Computed values

- V3MoS5Se3 (P3m1): HISS largest local spin magnetic moment μ_spin 1.278 μB
- Na (111) on Co2FeSi (111): r2SCAN+rVV10 ideal work of separation 1.54 J/m^2, shortest interfacial contact distance 2.91 Å, junction contact potential -2.42 eV
- Ba2SrNa (P4mm), with the lattice vectors of Ba2SrCa: GGA-PBEsol bulk resistivity × MFP, basal plane 22.26 10⁻¹⁶ Ω m², ρλ along the c-axis 41.66 10⁻¹⁶ Ω m²
- Y2SiO4S (Pbcm), (010)-oriented surface, Y-terminated, with 2 O beneath: r²SCAN surface energy 1.05 J/m^2
- Ag5Ga2 (C2/c): r²SCAN average imaginary part of the interband relative permittivity (800–2500 nm) 51
- SrFeSi2O6 (P-1): r2SCAN+U heat of formation -2.87 eV/atom
- Hf0.125Zr0.875SiO4 (I4_1/amd), chemically disordered alloy: HSE bandgap to the lowest conduction state at the zone-edge wave vector (0.5, 0.5, 0) 6.54 eV, energy of the lowest conduction band near the k-point (0.3, 0.3, 0.37) above the valence-band top 6.54 eV, energy of the lowest conduction band near the k-point (0, 0, 0.16) above the valence-band top 6.75 eV
- CdIn2Se4 (I-42m), 600 K: r2SCAN+rVV10 phononic part of the thermal conductivity for heat flow along the crystallographic a axis 2.2 W/mK, κL,b 2.2 W/mK, LTC along the c-axis 1.5 W/mK
- α-TeO2 (P4_12_12): r²SCAN elastic stiffness C11 51.8 GPa, elastic stiffness C12 47.1 GPa, elastic stiffness C13 18.3 GPa, elastic stiffness C33 89.1 GPa, elastic stiffness C44 26.4 GPa, elastic stiffness C66 60.6 GPa [lab value: C11 = 56 GPa (paratellurite, single crystal, constant electric field), C12 = 51.2 GPa (tetragonal, single crystal, 298 K), C13 = 21.2 GPa (paratellurite, 298 K), C33 = 106 GPa (tetragonal, single crystal), C44 = 26.5 GPa (tetragonal, single crystal, 298 K), C66 = 66.3 GPa (paratellurite)]
- Ba3SiO5 (P-43m), electrons as charge carriers: r2SCAN + SOC maximum PF/τ at 300 K 2.7 ×10¹⁰ W/(m K² s), maximum PF/τ at 600 K 6.7 ×10¹⁰ W/(m K² s), maximum PF/τ at 900 K 13 ×10¹⁰ W/(m K² s)
- BaIr2Zn3 (Cmcm): r²SCAN B0 96 GPa
- TaNbCN (P3m1), (11-20)-oriented surface, 8.9 Å thick film: MACE-MPA-0 (machine-learned potential) surface energy 2.39 J/m^2